DFT results

crystal, space group, system, method, remark, result
Ba2O6PbSn, P4/mmm, -, SOGGA, -, density of states within about 0.2 eV of the Fermi level 0.229 states/eV per atom
Pd5Li2Sb, I4/mmm, -, DFT-LDA, -, density of states within about 0.2 eV of the Fermi level 0.414 states/eV per atom
Fe7Pt, Im-3m, -, DFT-LDA, -, density of states within about 0.2 eV of the Fermi level 1.092 states/eV per atom; spin polarisation near the Fermi level 6.56 %; largest spin moment on one atom 2.347 μB
BaSrNi2Sn2, Cm, +1.5% biaxial strain in the (001) plane, DFT-LDA, -, density of states within about 0.2 eV of the Fermi level 0.624 states/eV per atom
CN3Ti4, Cmmm, -, HSE06 hybrid DFT, -, density of states within about 0.2 eV of the Fermi level 0.267 states/eV per atom
(110) Al2CrMn surface, P4mm, 4.1 Å film, r2SCAN meta-GGA, doubtful, density of states within about 0.2 eV of the Fermi level 0.447 states/eV per atom; spin polarisation near the Fermi level 23.65 %; largest spin moment on one atom 3.431 μB
HfPd3, R-3m, "(0001) surface, 4.6 Å film", r2SCAN meta-GGA, -, density of states within about 0.2 eV of the Fermi level 0.556 states/eV per atom
Ga2Ir3Sr, P6/mmm, +3.38% shear strain between [1-100] and [11-20], HSE06 hybrid DFT, doubtful, density of states within about 0.2 eV of the Fermi level 0.328 states/eV per atom